Computed values

Crystal	Space group	Functional	Critical temperature T$_{c}$ (Coulomb pseudopotential μ* = 0.10) [K]	Critical temperature T$_{c}$ (Coulomb pseudopotential μ* = 0.16) [K]
NiAs-type TiS	-	r²SCAN	4.2	1.6
rhombohedral Hf$_{2}$PSe$_{2}$	R$\bar{3}$m	PBEsol + SOC	0.50	0.00
tetragonal PdBaSi$_{3}$	I4mm	r²SCAN	4.6	1.9
orthorhombic Al$_{2}$Ca$_{3}$Si$_{2}$	Immm	r²SCAN	0.00	0.00